DFT results

* Cu2BeGeTe4 (No. 82): r²SCAN+rVV10 volume of the conventional unit cell 403.8 Å³, number of formula units Z 2
* Ca2PbSnF8 (No. 99): PET-MAD-S 1.6+D3(BJ) (machine-learned potential) volume of the conventional unit cell 180.0 Å³, number of formula units Z 1, volume per atom 15.00 Å³
* SrCaCuAl (No. 8): PBEsol volume of the conventional unit cell (8 atoms) 242.3 Å³
* Zn2PCl (No. 156): PBE+D3(BJ) volume of the conventional unit cell (4 atoms) 88.00 Å³, volume per atom 22.00 Å³
* LuAsO4 (lutetium orthoarsenate) (No. 141): PBE volume of the conventional unit cell (Z = 4) 311.8 Å³
* MgZrRh (No. 129): r²SCAN+D3(BJ)-ATM volume of the conventional unit cell 107.6 Å³, number of formula units Z 2
* Au3InSb2 (I4/mmm): PBEsol volume of the conventional unit cell 270.4 Å³, number of atoms in the cell 12, volume per atom 22.53 Å³
* Zr3CN (No. 161): PET-OMat-S (machine-learned potential) volume of the conventional unit cell (hexagonal axes) 449.4 Å³, number of atoms in the cell 30
* SrCa2Nb3O9 (No. 164): r2SCAN volume of the conventional unit cell 193.7 Å³, number of formula units Z 1
* Ge7Si (No. 215): r2SCAN volume of the conventional unit cell 179.6 Å³, number of formula units Z 1
* SrAg2S2 (No. 139): r2SCAN volume of the conventional unit cell 214.9 Å³, number of atoms in the cell 10, volume per atom 21.49 Å³
* Si2S (Cmcm): r²SCAN+D4 volume of the conventional unit cell 255.4 Å³, number of formula units Z 4
* BaAsO3 (No. 225): LDA volume of the conventional unit cell (Z = 8) 504.1 Å³
* CsEuF3 (No. 221): r2SCAN volume of the conventional unit cell 109.1 Å³, number of atoms in the cell 5, volume per atom 21.82 Å³
* Co4AlGa3 (No. 229): r2SCAN volume of the conventional unit cell 182.9 Å³, number of formula units Z 2
* Fe2P-type Pd2Ge: PET-OMat-S (machine-learned potential) volume of the conventional unit cell 138.7 Å³, number of atoms in the cell 9